crystal  space group  functional  volume of the unit cell (hexagonal axes, 24 atoms) [Å³]
rhombohedral NaYPoTe  R-3m  PBEsol  762.2